Simulation summary

Within rSCAN, Al4P2AsSb (space group Amm2) (+0.75% biaxial strain in the (001) plane) is found to have a volume of 23.3 Å^3/atom. Within r2SCAN, ZrTi2Mo (space group P4/mmm) is found to have a volume of 18.1 Å^3/atom. Within r2SCAN+U, Tl2UF7 (space group C2/c) is found to have a volume of 17.9 Å^3/atom. Within r2SCAN, Ba2YSn2F11 (space group P32) is found to have a volume of 17.1 Å^3/atom. Ti2VGeSi5 (space group C2) was studied in PBEsol, where its volume equals 13.6 Å^3/atom. BaCu2F8 (space group C2) was studied in r2SCAN, where its volume equals 15.0 Å^3/atom. Within HSE06+D3, AsSBr (space group P2_1/m) is found to have a volume of 26.2 Å^3/atom. Within r2SCAN+U, Ca4Fe9O17 (space group P1) is found to have a volume of 11.9 Å^3/atom.